Calculated properties

- LaNi2Al3 [P6/mmm]: r2SCAN unit cell volume 101.0 Å³, number of atoms in the cell 6, volume per atom 16.83 Å³
- orthorhombic potassium rubidium iodide (KRb3I4) [#65]: r2SCAN unit-cell volume 787.7 Å³, number of atoms in the cell 16
- rhombohedral Mg3S2Se [#160]: LDA cell volume (hexagonal axes, Z = 3) 414.9 Å³, volume per atom 23.05 Å³
- hexagonal Sc-Cd-Ga compound ScCdGa [#187]: HSE06 volume of the unit cell (Z = 1) 59.39 Å³
- NbWO4 [P21/c]: PBE volume of the unit cell 128.7 Å³, number of atoms in the cell 12
- monoclinic indium manganese zirconium sulfide (In2MnZr2S6) [#12]: SevenNet-0 (machine-learned potential) (remark: not the ground state) volume of the unit cell (22 atoms) 535.9 Å³, volume per atom 24.36 Å³
- MgBeTe2 [I-42d]: HSEsol conventional cell volume 431.2 Å³, number of atoms in the cell 16
- monoclinic titanium oxide (Ti17O32) [#12]: r2SCAN volume of the conventional unit cell 1106 Å³, number of atoms in the cell 98, volume per atom 11.29 Å³
- trigonal Ga2Al2Sb3As [#156]: r2SCAN cell volume 219.5 Å³, number of atoms in the cell 8
- monoclinic vanadium boride (VB3) [#12]: r2SCAN+rVV10 cell volume 122.9 Å³, number of formula units Z 4
- monoclinic hafnium titanium nickel silicide (HfTiNi2Si8) [#10]: HSEsol+SOC volume of the unit cell 175.6 Å³, number of atoms in the cell 12, volume per atom 14.63 Å³
- tetragonal Ni-Zn-Ga compound Ni12ZnGa3 [#123]: r2SCAN cell volume V 177.1 Å³, number of atoms in the cell 16
- cubic silver cadmium nickel selenide (Ag3CdNiSe4) [#215]: SevenNet-0 (machine-learned potential) unit-cell volume (Z = 1) 230.4 Å³
- AlB2 [P6/mmm]: r2SCAN cell volume V 25.30 Å³, number of atoms in the cell 3
- cubic aluminum lithium fluoride (AlLiF6) [#225]: r2SCAN cell volume (32 atoms) 408.1 Å³
- Pd8AgZn2 [Immm]: r2SCAN+SOC cell volume (22 atoms) 335.3 Å³
- trigonal copper zinc tin oxide (Cu2ZnSnO4) [#164]: MACE-MPA-0 (machine-learned potential) volume of the conventional unit cell (8 atoms) 109.7 Å³, volume per atom 13.71 Å³
- Ti5Ag4 [P3m1]: r2SCAN unit cell volume 155.8 Å³, number of atoms in the cell 9, volume per atom 17.31 Å³
- monoclinic tantalum vanadium oxide (Ta3VO10) [#6]: vdW-DF-C09 unit cell volume 187.3 Å³, number of atoms in the cell 14
- parkerite-type Bi2Ni3S2: SevenNet-0 (machine-learned potential) volume of the conventional unit cell (28 atoms) 517.6 Å³
- tetragonal Sc-Rh-Al compound ScRhAl5 [#123]: r2SCAN unit cell volume 118.0 Å³, number of formula units Z 1
- trigonal cesium zirconium fluoride (Cs2ZrF6) [#164]: PBE unit-cell volume 190.2 Å³, number of formula units Z 1
- rhombohedral barium indium nitride (Ba8InN4) [#166]: PET-OMat-S (machine-learned potential) unit cell volume (hexagonal axes, Z = 3) 1478 Å³
- orthorhombic yttrium titanium boride (YTiB4) [#65]: r2SCAN conventional cell volume 254.4 Å³, number of atoms in the cell 24
- Co5Sn7 [I4mm]: r2SCAN conventional cell volume 424.8 Å³, number of atoms in the cell 24, volume per atom 17.70 Å³
- tetragonal tantalum indium sulfide (Ta13InS2) [#123]: r2SCAN unit cell volume 297.8 Å³, number of formula units Z 1, volume per atom 18.61 Å³
- tetragonal Hf-Au compound Hf2Au [#139]: PET-OMat-S (machine-learned potential) volume of the unit cell (Z = 2) 123.3 Å³
- triclinic vanadium sulfide (V3S4) [#1]: r2SCAN volume of the unit cell 1378 Å³, number of atoms in the cell 77, volume per atom 17.90 Å³
- Mo2Se3Te [P3m1]: PBE+D3(BJ) unit cell volume 124.6 Å³, number of atoms in the cell 6
- trigonal Sn2GePb9 [#156]: PBEsol cell volume V 460.3 Å³, number of atoms in the cell 12, volume per atom 38.36 Å³
- rhombohedral ReBeON2H [#160]: r2SCAN+rVV10 unit cell volume (hexagonal axes, Z = 3) 144.9 Å³
- hexagonal titanium ruthenium aluminum carbide (Ti4RuAlC2) [#187]: r2SCAN cell volume V 105.5 Å³, number of formula units Z 1, volume per atom 13.19 Å³